Calculated properties

[r2SCAN+rVV10 fit to orders] K2Mn3S4 (P2/c, no. 13), transition: Néel: Weiss temperature θ from a fit to spin-configuration energies = -2128 K